| Formula | Space group | Method | Remark | Result |
|---|---|---|---|---|
| rhombohedral Cu₂B₂S₃ | R-3c, no. 167 | PBE | - | unit cell volume (hexagonal axes, Z = 6) 546.4 Å³ |
| trigonal TaTi₂C₂N | P3m1, no. 156 | SCAN | - | unit cell volume (Z = 1) 61.73 Å³ |
| rhombohedral Ac₃Pt₈Au | R3m, no. 160 | r²SCAN | - | unit cell volume (hexagonal axes, 36 atoms) 730.4 Å³ |
| tetragonal CrCu₃ | I4/mmm, no. 139 | r²SCAN | not the ground state | unit cell volume (16 atoms) 199.7 Å³ |